First-principles data

Within r²SCAN+rVV10 shifted to the HSE06 gap, ordered Ag2Se0.5S0.5 (I41md, tetragonal) is found to have a n⊥c (λ = 589 nm) of 3.25 and a c-axis refractive index at 589 nm of 3.07.

Within r²SCAN shifted to the HSE06 gap, Ba2AlTaS6 (R-3m) is found to have a n⊥c (λ = 589 nm) of 3.65 and a c-axis refractive index at 589 nm of 4.16.

Within r²SCAN+rVV10 shifted to the HSE06 gap, Al2BaSe4 (P4/nbm, tetragonal) is found to have a n⊥c (λ = 589 nm) of 2.28 and a c-axis refractive index at 589 nm of 2.36.

Within r²SCAN+rVV10 shifted to the HSE06 gap, Al2InBr8 (C2/m, monoclinic) is found to have a RI at 589 nm (along b) of 1.88, a n(589 nm) at 4° from the a axis of 1.89 and a refractive index (589 nm, nearly ⊥ ab plane) of 2.01.

Np3YLi4S8 (R-3m, rhombohedral) was studied in r²SCAN shifted to the HSE06 gap, where its n⊥c (λ = 589 nm) equals 3.09 and its c-axis refractive index at 589 nm equals 2.48.

Co2PdRhO6 (R3) was studied in r²SCAN+U shifted to the HSE06 gap, where its n⊥c (λ = 589 nm) equals 4.69 and its c-axis refractive index at 589 nm equals 5.96.

Within r²SCAN+U shifted to the HSE06 gap, Co10Ge3O16 (R-3m, rhombohedral) is found to have a n⊥c (λ = 589 nm) of 2.09 and a c-axis refractive index at 589 nm of 2.08.

C2H8AgAsF6N2 (Pnma, orthorhombic) was studied in r²SCAN+rVV10 shifted to the HSE06 gap, where its index of refraction for a-polarized light (589 nm) equals 1.54, its RI at 589 nm (along b) equals 1.56 and its c-axis refractive index at 589 nm equals 1.55.

Within r²SCAN+U shifted to the HSE06 gap, Ca2CoAlO5 (P1) is found to have a refractive index (589 nm, nearly ⊥ ab plane) of 2.12, a n(589 nm) at 28° from the a axis of 2.73 and an index of refraction at 29° to the b-axis for a wavelength of 589 nm of 3.00.

Within r²SCAN shifted to the HSE06 gap, OsLiNa4O6 (C2/m, monoclinic) is found to have a RI at 589 nm (along b) of 0.94, a n(589 nm) at 3° from the a axis of 1.85 and a refractive index (589 nm, nearly ⊥ ab plane) of 2.21.

(C10H10N2)(C4O4) (P-1, triclinic) was studied in r²SCAN+rVV10 shifted to the HSE06 gap, where its n(589 nm) at 29° from the a axis equals 1.52, its refractive index at 589 nm at 23° to the c axis equals 1.95 and its index of refraction at 46° to the b-axis for a wavelength of 589 nm equals 2.15.

Within r²SCAN+rVV10 shifted to the HSE06 gap, C6H8BrNO (P21/c) is found to have a RI (589 nm, ⊥ bc plane) of 1.63, a RI at 589 nm (along b) of 1.83 and a c-axis refractive index at 589 nm of 1.86.

Within r²SCAN+rVV10 shifted to the HSE06 gap, C12H21ClO3Sn2 (P-1, triclinic) is found to have a n(589 nm) at 40° from the a axis of 1.67, a refractive index at 589 nm at 21° to the c axis of 1.70 and an index of refraction at 41° to the b-axis for a wavelength of 589 nm of 1.72.

PaCe2Rb2Se6 (C2/m, monoclinic) was studied in r²SCAN+rVV10 shifted to the HSE06 gap, where its refractive index at 589 nm normal to the ab plane equals 2.11, its index of refraction for a-polarized light (589 nm) equals 2.37 and its RI at 589 nm (along b) equals 2.37.

Sc2GeBr2 (R-3m, rhombohedral) was studied in r²SCAN+rVV10 shifted to the HSE06 gap, where its n⊥c (λ = 589 nm) equals 1.33 and its c-axis refractive index at 589 nm equals 3.63.

C12H18 (P-1) was studied in r²SCAN+rVV10 shifted to the HSE06 gap, where its n(589 nm) at 47° from the a axis equals 1.58, its refractive index (589 nm, nearly ⊥ ab plane) equals 1.86 and its index of refraction at 36° to the b-axis for a wavelength of 589 nm equals 1.87.